Calculations on tetragonal Ni₃Cu (P4/mmm, no. 123) with vdW-DF (remark: other calculations of this phase find no net moment) yield a total spin moment of 1.62 μB/formula unit.

With r2SCAN, we obtain for monoclinic Cs₂V₂O₅F₂ (C2/c, no. 15) a magnetic moment of 0.01 μB per formula unit.

Calculations on ZrNb2CrC4 (R3m) with PBEsol (remark: another spin order may be lower) yield a net magnetic moment of 1.56 μB/formula unit.

With r²SCAN+U, we obtain for orthorhombic SrCo₂O₃ (Cmc2₁, no. 36) a magnetic moment of 0.00 μB/formula unit.

Calculations on monoclinic Ti₂Nb₃CrN₆ (Cm, no. 8) with WC (remark: another spin order may be lower) yield a magnetic moment of 2.02 μB/formula unit.

With r²SCAN+rVV10, we obtain for monoclinic GeICl₃ (P2₁/m, no. 11) a magnetic moment of 0.00 μB/formula unit.

With PBE, we obtain for cristobalite-type GaPO₄ (C222₁, no. 20) a total spin moment of 0.00 μB/formula unit.

Calculations on monoclinic MgCu₂Cl₆ (C2/m, no. 12) with rVV10 (remark: another spin order may be lower) yield a total magnetic moment per formula unit of 2.00 μB.